DFT results

Formula & Symmetry & System & Theory & Remark & Result \\
\hline
Pr$_{2}$Te$_{4}$O$_{11}$ & C2/c, No. 15 & 300 K & DFT (r2SCAN) & - & κ$_{L}$ along a in a single 100 nm grain 2.0 W/m·K; single-grain lattice thermal conductivity κ$_{l}$ (b axis, 100 nm grain) 1.4 W/m·K; lattice thermal conductivity κ$_{L}$ of an individual 100 nm crystallite along the c axis 1.4 W/m·K \\
Si$_{4}$GeSn$_{3}$ & P$\bar{4}$3m, No. 215 & - & hybrid DFT (HSE06) & - & Poisson's ratio (Voigt–Reuss–Hill average) 0.223; H$_{V}$ (empirical estimate) 7.059 GPa; v$_{L}$ (polycrystal) 5.468 km s⁻¹; transverse sound velocity v$_{t}$ of the polycrystalline aggregate 3.265 km s⁻¹; Debye characteristic temperature from elastic data 365.0 K \\
Ga1.792Al0.208O3 & C2/m & random alloy & hybrid DFT (HSE06) & - & calculated E$_{g}$ (with SOC) 4.37 eV; calculated min. direct gap 4.39 eV; calculated band gap bowing parameter 0.68 eV \\
NaGdO$_{2}$ & I4$_{1}$/amd, No. 141 & - & DFT (r2SCAN) & - & EFG tensor eigenvalue V$_{zz}$ for Na 2.26 ×10²¹ V/m²; EFG asymmetry parameter η at the Na site 0.00; Na quadrupolar coupling constant C$_{Q}$ (absolute value) 5.69 MHz; highest nuclear quadrupole resonance frequency of sodium 2.84 MHz; EFG tensor eigenvalue V$_{zz}$ for Gd -4.91 ×10²¹ V/m²; EFG asymmetry parameter η at the Gd site 0.00 \\
Y$_{2}$Fe$_{3}$B$_{6}$ & Cmmm, No. 65 & - & DFT (r2SCAN) & - & shortest B–B distance 1.75 angstrom; nearest-neighbour Fe–B distance 2.18 angstrom; nearest-neighbour Y–B distance 2.73 angstrom \\
YOF & Pnma & holes & HSE06 + spin-orbit coupling & - & Seebeck coefficient α for a doping density of 1e+18/cm³ at 600 K 804 μV/K; Seebeck coefficient α for a doping density of 1e+19/cm³ at 600 K 605 μV/K; Seebeck coefficient α for a doping density of 1e+20/cm³ at 600 K 409 μV/K; Seebeck coefficient α for a doping density of 1e+21/cm³ at 600 K 226 μV/K \\
Sc12C5S & C2/m & - & DFT (r2SCAN) & - & volume 18 Å³ per atom \\
Ba$_{2}$Pd$_{4}$ZnGe$_{3}$ & P$\bar{4}$m2, No. 115 & - & DFT (r2SCAN) & - & optical reflectivity R at 450 nm 39 %; optical reflectivity R at 550 nm 61 %; optical reflectivity R at 633 nm 61 %; optical reflectivity R at 650 nm 61 % \\
Cu3Au-type PdCu$_{3}$ & - & - & DFT (r2SCAN) & - & bulk modulus 169 GPa \\
CrP4 & C2/c & - & optB86b-vdW & - & local spin moment on Cr 0.00 Bohr magnetons \\
LuWN$_{3}$ & Pm, No. 6 & - & DFT-PBEsol & - & volume 14 Å³ per atom \\
VSb(PO$_{4}$)$_{2}$ & P2$_{1}$/m, No. 11 & 600 K & r2SCAN+U & - & κ$_{L}$ along a in a single 100 nm grain 1.4 W/m·K; single-grain lattice thermal conductivity κ$_{l}$ (b axis, 100 nm grain) 1.9 W/m·K; lattice thermal conductivity κ$_{L}$ of an individual 100 nm crystallite along the c axis 1.8 W/m·K \\
TiNb$_{2}$B$_{2}$ & P4/mbm, No. 127 & - & DFT (r2SCAN) & - & EFG tensor eigenvalue V$_{zz}$ for Ti 3.02 ×10²¹ V/m²; EFG asymmetry parameter η at the Ti site 0.00; Ti quadrupolar coupling constant C$_{Q}$ (absolute value) 18.0 MHz; highest nuclear quadrupole resonance frequency of titanium 3.86 MHz; EFG tensor eigenvalue V$_{zz}$ for Nb 5.63 ×10²¹ V/m²; EFG asymmetry parameter η at the Nb site 0.43 \\
lead tetroxide (Pb$_{3}$O$_{4}$) & Pbam, No. 55 & point defect Pt$_{\mathrm{Pb}}$ (site 2 of 2), sublattice concentration 1/12 & DFT (r2SCAN) & - & lattice parameter a 7.015 angstrom; length of lattice vector b 9.915 angstrom; lattice constant c 3.482 angstrom; average nearest-neighbor distance at the 6-coordinate dopant site 2.363 angstrom; change in cell volume per atom 1.440 % \\
Bi$_{17}$W$_{3}$O$_{33}$ & P1, No. 1 & - & r2SCAN+U & without LO-TO splitting & highest optical phonon frequency at Γ 849 1/cm \\
HfZrVSe$_{6}$ & R3, No. 146 & - & SCAN+rVV10 & doubtful: it includes the strain energy of another functional's geometry & E$_{f}$ -1.2 eV per atom \\
Li$_{3}$MnU$_{2}$Se$_{6}$ & C2/m, No. 12 & - & DFT (r2SCAN) & - & ⟨V$_{Bader}$⟩(Li) 4.1 Å^3; ⟨V$_{Bader}$⟩(Mn) 13.2 Å^3; ⟨V$_{Bader}$⟩(U) 21.1 Å^3; ⟨V$_{Bader}$⟩(Se) 34.6 Å^3 \\
Ba$_{2}$TiSe$_{4}$ & P2$_{1}$/m, No. 11 & (10$\bar{1}$) face, top layer Ba, then Se, from the bulk band edges & hybrid DFT (HSE06) & - & surface electron affinity χ 2.0 eV \\
V$_{3}$Sn contact on ZnO(10$\bar{1}$0) & - & - & r2SCAN with HSE06 band edges & this method failed its lab check & barrier height Φ$_{Bn}$ -0.26 eV; barrier height Φ$_{Bp}$ 2.76 eV \\
BaIn$_{6}$Ge$_{2}$ & P4/mmm, No. 123 & - & DFT (r2SCAN) & - & Ge quadrupolar coupling constant C$_{Q}$ (absolute value) 25.3 MHz; highest nuclear quadrupole resonance frequency of germanium 4.21 MHz \\
YHf$_{3}$N$_{4}$ & R$\bar{3}$m, No. 166 & - & DFT (r2SCAN) & - & current spin polarisation (positive for majority spin) 0.00 %; ω$_{p}$,min over all directions 6.49 eV; largest principal plasma frequency 7.11 eV; ρ × λ 10.1 10⁻¹⁶ Ω m²; resistivity–mean free path product along the most favorable axis 9.4 10⁻¹⁶ Ω m²; ρ × λ (worst-case axis) 11.8 10⁻¹⁶ Ω m² \\
FGeO$_3$P & No. 14 & - & r2SCAN+rVV10 & - & energy above the hull (EAH) 0.0 meV/atom; atomisation energy per atom 5.01 eV per atom; mass density 3.35 g/cm^3 \\
RbTl$_{5}$Br$_{6}$ & C2/m, No. 12 & - & r2SCAN+rVV10 & - & shear elastic modulus 6.7 GPa; tensile modulus 18.1 GPa; lateral contraction ratio ν 0.36; mass density 6.00 g/cm^3; modulus of hydrostatic compression 20.9 GPa; elastic anisotropy index Aᵁ 11 \\
Sr$_{2}$Au$_{3}$ZnSn$_{4}$ & P$\bar{4}$m2, No. 115 & - & DFT (r2SCAN) & - & optical reflectivity R at 450 nm 50 %; optical reflectivity R at 550 nm 53 %; optical reflectivity R at 633 nm 51 %; optical reflectivity R at 650 nm 50 % \\
barium hexafluorotitanate (BaTiF$_{6}$) & R$\bar{3}$, No. 148 & - & hybrid DFT (HSE06) & - & calculated bandgap 7.2 eV \\
KCoMn$_{2}$Br$_{8}$ & P2/m, No. 10 & - & r2SCAN+U+rVV10 & - & μ_Co -2.66 Bohr magnetons; μ_Mn 4.36 Bohr magnetons \\
cesium silver bismuth chloride double perovskite & Fm$\bar{3}$m, No. 225 & biaxial ε$_{∥}$ = -2.4%, (001) plane & DFT (r2SCAN) & - & ΔE vs. the undeformed cell 6.524 meV/atom; mean biaxial stress (tension positive) -1.495 GPa \\
Hf$_{2}$MoTe$_{2}$ & I4/mmm, No. 139 & spin-orbit: if heavy & the Boltzmann equation for a metal (on r2SCAN's electron-phonon coupling, with PBEsol's spin-orbit correction) & - & phonon contribution to the electrical resistivity at 300 K at the r2SCAN level, with any spin-orbit coupling (SOC) correction included 108.32 μΩ·cm; minimum eigenvalue of the electron-phonon resistivity tensor ρ$_{e}$-ph at 300 K 76.29 μΩ·cm; resistivity anisotropy ρ$_{max}$/ρ$_{min}$ 8.81; electron λ$_{mfp}$ (300 K, r2SCAN, any SOC correction applied) 3.3 nm; electron Drude lifetime τ$_{D}$ at T = 300 K from r2SCAN, with spin–orbit correction if any 6.8 fs; r2SCAN square-wire resistivity ρ (w = 8 nm, T = 300 K, any SOC correction included) 92.9 μΩ·cm \\
La$_{2}$Pd$_{3}$ & Cmce, No. 64 & - & DFT (r2SCAN) & - & lanthanum 5d density of states at the Fermi energy per eV per lanthanum atom 0.81; lanthanum 4f density of states at the Fermi energy per eV per lanthanum atom 0.065; palladium 4d density of states at the Fermi energy per eV per palladium atom 0.19 \\
CaLaFeSbO$_{6}$ & P1, No. 1 & (1$\bar{1}$1) face, top layer O, then O and La, from the bulk band edges & r2SCAN+U & - & surface electron affinity χ 2.0 eV \\
Fe$_{2}$MnNiGe$_{8}$ & Immm, No. 71 & - & SevenNet-l3i5 (machine-learned potential) & - & lowest zone-center optical phonon frequency (negative if imaginary) -31.43 1/cm \\
Ca$_{2}$MgVO$_{4}$ & Cmmm, No. 65 & - & DFT (r2SCAN) & not the ground state & magnetic moment 0.4 Bohr magnetons per atom \\